## LiZn2GaS4 [I-42m]
DFT-r2SCAN results
unit cell volume: 314.6 Å³
number of atoms in the cell: 16

## double perovskite Rb2AgSbCl6
DFT-PBEsol results
unit cell volume: 1159 Å³
number of formula units Z: 4